{"formula": "TlNpVO6", "sg": "#5", "xc": "r²SCAN+U", "conventional cell volume (Z = 2) [Å³]": 329.6}
{"formula": "TaCoNiGa", "sg": "#216", "xc": "DFT-PBEsol", "unit cell volume (Z = 4) [Å³]": 203.9}
{"formula": "Pb3TiO6", "sg": "#100", "xc": "DFT-r2SCAN", "cell volume V (40 atoms) [Å³]": 596.0}
{"formula": "Zr4AgC2Bi", "sg": "#187", "xc": "DFT (LDA)", "unit cell volume (8 atoms) [Å³]": 136.2}